Ba(OH)2·H2O (space group Pmc21), electrons; r2SCAN+SOC; (S²σ/τ)_max at T = 300 K 3.0 ×10¹⁰ W/(m K² s); (S²σ/τ)_max at T = 600 K 8.1 ×10¹⁰ W/(m K² s); (S²σ/τ)_max at T = 900 K 14 ×10¹⁰ W/(m K² s)
Mg2Al2Se5 (space group P-3m1), holes; HSE06+SOC; (S²σ/τ)_max at T = 300 K 5.6 ×10¹⁰ W/(m K² s); (S²σ/τ)_max at T = 600 K 17 ×10¹⁰ W/(m K² s); (S²σ/τ)_max at T = 900 K 30 ×10¹⁰ W/(m K² s)
cubic LiZnSb (space group F-43m), hole carriers; r2SCAN+SOC (remark: The undoped crystal's own electrons and holes change the coefficient by 10 μV/K or more up to 10¹⁸ per cm³ at 900 K, and the second set's often at heavier doping and lower temperature too. Those values hang on the gap, and on giving electrons and holes the same relaxation time. r2SCAN usually makes a gap too narrow. HSE06 gives these bands a gap of 1.17 eV); (S²σ/τ)_max at T = 600 K subject to abs(S) ≥ 100 μV/K 15 ×10¹⁰ W/(m K² s); (S²σ/τ)_max at T = 900 K subject to abs(S) ≥ 100 μV/K 33 ×10¹⁰ W/(m K² s)
rhombohedral InAlAs2 (space group R3m), hole carriers; r2SCAN+SOC; (S²σ/τ)_max at T = 300 K 6.2 ×10¹⁰ W/(m K² s); (S²σ/τ)_max at T = 600 K 21 ×10¹⁰ W/(m K² s); (S²σ/τ)_max at T = 900 K 42 ×10¹⁰ W/(m K² s)
trigonal SrCl2·6H2O (space group P321), hole carriers; HSE06+SOC; (S²σ/τ)_max at T = 300 K 13 ×10¹⁰ W/(m K² s); (S²σ/τ)_max at T = 600 K 21 ×10¹⁰ W/(m K² s); (S²σ/τ)_max at T = 900 K 22 ×10¹⁰ W/(m K² s)
triclinic SrAl2(P2O7)2 (space group P-1), conduction electrons; HSE06+SOC; (S²σ/τ)_max at T = 300 K 3.2 ×10¹⁰ W/(m K² s); (S²σ/τ)_max at T = 600 K 8.7 ×10¹⁰ W/(m K² s); (S²σ/τ)_max at T = 900 K 15 ×10¹⁰ W/(m K² s)
Ba2GeSe4 (space group P21/m), electrons; HSE06+SOC; (S²σ/τ)_max at T = 300 K 5.7 ×10¹⁰ W/(m K² s); (S²σ/τ)_max at T = 600 K 13 ×10¹⁰ W/(m K² s); (S²σ/τ)_max at T = 900 K 19 ×10¹⁰ W/(m K² s)
orthorhombic SrTi2O5 (space group Cmcm), conduction electrons; HSE06+SOC; (S²σ/τ)_max at T = 300 K 10 ×10¹⁰ W/(m K² s); (S²σ/τ)_max at T = 600 K 19 ×10¹⁰ W/(m K² s); (S²σ/τ)_max at T = 900 K 25 ×10¹⁰ W/(m K² s)
triclinic DyCuW2O8 (space group P-1), hole carriers; HSE06 hybrid DFT; (S²σ/τ)_max at T = 300 K 7.3 ×10¹⁰ W/(m K² s); (S²σ/τ)_max at T = 600 K 13 ×10¹⁰ W/(m K² s); (S²σ/τ)_max at T = 900 K 14 ×10¹⁰ W/(m K² s)
tetragonal Ag2MgSiS4 (space group I-42m), hole carriers; r2SCAN+SOC; (S²σ/τ)_max at T = 300 K subject to abs(S) ≥ 100 μV/K 12 ×10¹⁰ W/(m K² s)
PbTiO4 (space group I41md), holes; r2SCAN+SOC; (S²σ/τ)_max at T = 300 K 5.6 ×10¹⁰ W/(m K² s); (S²σ/τ)_max at T = 600 K 15 ×10¹⁰ W/(m K² s); (S²σ/τ)_max at T = 900 K 26 ×10¹⁰ W/(m K² s)
monoclinic CdZnTe2 (space group Cm), hole carriers; r2SCAN+SOC; (S²σ/τ)_max at T = 300 K 4.9 ×10¹⁰ W/(m K² s); (S²σ/τ)_max at T = 600 K 15 ×10¹⁰ W/(m K² s); (S²σ/τ)_max at T = 900 K 26 ×10¹⁰ W/(m K² s)